Computed values

r2SCAN+rVV10 shifted to the HSE06 gap predicts that F [Cmce, orthorhombic] has a refractive index at 589 nm (along a) of 1.24, a refractive index at 589 nm (along b) of 1.35 and a refractive index at 589 nm (along c) of 1.60. DFT (r2SCAN) gives W5MoCr4 [P4/mmm] (remark: metallic, and in good metals electrons carry most of the heat) a bulk over shear modulus of 2.10, a longitudinal sound speed of 5.75 km/s, a transverse sound speed of 3.10 km/s, a mean sound speed of 3.46 km/s, a Debye temperature of 427 K and a minimum lattice thermal conductivity of 1.1 W/(m K).